[DFT-HSE06] K2NaPO4 [I-4]: calculated electronic band gap = 5.94 eV